- TmPaN₂Se in I4mm, no. 107: r2SCAN meta-GGA CBM effective mass 1.60 m_0
- KTl₃In₂Br₆ in C2/m, no. 12: r²SCAN+rVV10 mean Bader atomic volume of potassium 21.6 Å^3, mean Bader atomic volume of thallium 33.0 Å^3, mean Bader atomic volume of indium 31.7 Å^3, mean Bader atomic volume of bromine 40.4 Å^3
- Co₃Cu₄ in R3m, no. 160: MEAM (force field) mean atomic volume 11.6 Å3/atom
- MgMnSi₂O₆ in C2/c, no. 15: r²SCAN+U vibrational contribution to the free energy at 50 K 88 meV per atom, vibrational contribution to the free energy at 100 K 87 meV per atom, vibrational contribution to the free energy at 200 K 80 meV per atom, vibrational contribution to the free energy at 298 K 67 meV per atom, vibrational contribution to the free energy at 600 K -4 meV per atom, vibrational contribution to the free energy at 1000 K -151 meV per atom